Calculated properties

r2SCAN meta-GGA gives anhydrous zinc sulfate (F-43m, cubic) a theoretical band gap of 5.27 eV.
r2SCAN meta-GGA predicts that lithium metasilicate (Cmc21, orthorhombic) has a theoretical band gap of 6.08 eV.
HSE06 hybrid DFT predicts that SbAsSe3 (Pnma) has a theoretical band gap of 0.92 eV.
HSE06 hybrid DFT predicts that Ag4Br2ClI (I-42m, tetragonal) has a theoretical band gap of 2.45 eV.
Experimentally, unstrained Sb2Se3 (Pnma) has a band gap of 1.2 eV (300 K). GW (G0W0@HSE06) predicts that orthorhombic antimony(III) selenide ((010) in-plane biaxial strain of -2%) has a theoretical band gap of 1.36 eV.
r2SCANh gives BeCa16La7O48Sb8 (P1, triclinic) a theoretical band gap of 1.44 eV.
HSE06 hybrid DFT gives Ba2O9P2Te (P-1, triclinic) a theoretical band gap of 5.15 eV.
HSE06 hybrid DFT predicts that Cu2Hf3Pt3Sc2Sn5 (C2, monoclinic) has a theoretical band gap of 0.41 eV.